First-principles data

Formula; Space group; Method; Remark; Result
MoMnB2; Amm2; r2SCAN; -; magnetic moment 0.00 μB per formula unit
C12H12Br2Cl2CuN2; No. 2; HSE06+D3(BJ); -; net moment 1.00 μB/formula unit
Zr5VAu2; P-4m2; HSE06; not the ground state; net moment 1.65 μB per formula unit
CuSc3O5 (copper scandium oxide); No. 6; r2SCAN; -; magnetic moment per formula unit 0.00 μB